Crystal & Symmetry & System & Method & Result \\
\hline
Zn$_4$V$_2$O$_9$ (zinc vanadium oxide) & P2$_1$, monoclinic & positive charge carriers (holes) & hybrid DFT (HSE06) & thermopower at 900 K for a doping level of 1e+18 cm⁻³ 760 μV K⁻¹; thermopower at 900 K for a doping level of 1e+19 cm⁻³ 562 μV K⁻¹; thermopower at 900 K for a doping level of 1e+20 cm⁻³ 363 μV K⁻¹; thermopower at 900 K for a doping level of 1e+21 cm⁻³ 160 μV K⁻¹ \\
nickel(II) niobate & P4$_2$/mnm, tetragonal & (001) slab, terminated by a half-occupied layer of NiO$_2$ over NbO$_2$ & r2SCAN+U & outward relaxation of surface Ni atoms relative to the slab center -0.22 Å; outward relaxation of surface O atoms relative to the slab center -0.13 Å \\